Computed values

Crystal & Space group & Method & Result \\
\hline
GaIrCoTi & No. 216 & DFT-r2SCAN & Neel temperature 455 K; mean field temperature 601 K; magnon bandwidth 513 meV; fastest magnon speed 76 km/s \\
WZn$_{2}$AgO$_{6}$ & No. 14 & DFT-r2SCAN & Neel temperature 51 K; mean field temperature 89 K; Curie Weiss temperature -104 K; magnon bandwidth 59 meV; fastest magnon speed 43 km/s; slowest magnon speed 7.7 km/s \\
SnMnCa$_{2}$Cl$_{8}$ & No. 10 & r²SCAN+U+rVV10 & Neel temperature 1.4 K; mean field temperature 2.0 K; Curie Weiss temperature -1.9 K; magnon bandwidth 0.22 meV \\
Au$_{2}$FeZr$_{5}$ & No. 55 & DFT-r2SCAN & Neel temperature 25 K; mean field temperature 34 K; Curie Weiss temperature 6.1 K; magnon bandwidth 101 meV; fastest magnon speed 28 km/s; slowest magnon speed 19 km/s \\
EuHg3 & P63/mmc & r²SCAN+U & Neel temperature 43 K; mean field temperature 56 K; magnon bandwidth 5.6 meV \\
AgP$_{2}$O$_{6}$ & No. 63 & DFT-r2SCAN & Neel temperature 110 K; mean field temperature 254 K; Curie Weiss temperature -254 K; magnon bandwidth 148 meV; fastest magnon speed 110 km/s \\
SrBi2IrO6 & P21/c & DFT-r2SCAN & Neel temperature 17 K; mean field temperature 24 K; Curie Weiss temperature 7.0 K; magnon bandwidth 20 meV; fastest magnon speed 5.2 km/s; slowest magnon speed 2.6 km/s \\
MoCrSr$_{4}$O$_{8}$ & No. 12 & DFT-r2SCAN & Neel temperature 126 K; mean field temperature 292 K; Curie Weiss temperature -179 K; magnon bandwidth 127 meV; fastest magnon speed 37 km/s \\
CrFr$_{4}$Te$_{4}$ & No. 121 & r²SCAN+rVV10 & Neel temperature 6.2 K; mean field temperature 15 K; Curie Weiss temperature -19 K; magnon bandwidth 4.4 meV; fastest magnon speed 3.6 km/s \\
CoBi$_{3}$O$_{6}$ & No. 36 & r²SCAN+U & Neel temperature 26 K; mean field temperature 37 K; Curie Weiss temperature -9.2 K; magnon bandwidth 5.6 meV; fastest magnon speed 2.2 km/s; slowest magnon speed 1.3 km/s \\
NiVGe & No. 194 & DFT-r2SCAN & Neel temperature 335 K; mean field temperature 877 K; magnon bandwidth 285 meV; fastest magnon speed 100 km/s \\
GaMnSr$_{2}$O$_{5}$ & No. 69 & DFT-r2SCAN & Neel temperature 188 K \\